Calculated properties

Formula	Symmetry	experimental value	Functional	Result
tetragonal antiperovskite Li2HOCl	-	-	rVV10	formation energy -1.81 eV per atom
CaGe4O9	C2, no. 5	CaGe4O9 (hexagonal): density = 4.61 g/cm³	r2SCAN	shear modulus 55.2 GPa; elastic modulus (E) 145 GPa; Poisson ratio (ν) 0.31; density 4.65 g/cm3; bulk modulus 123 GPa; universal elastic anisotropy (AU) 0.65